DFT results

With WC, we obtain for Ba2 S4 Sn1 [Ama2, #40] (remark: doubtful: it includes the strain energy of another functional's geometry) an enthalpy of formation of -1.47 eV/atom.
With DFT (r2SCAN), we obtain for Sc6SbSe2S3 [C2/m] a theoretical E<sub>g</sub> (with SOC) of 0.00 eV.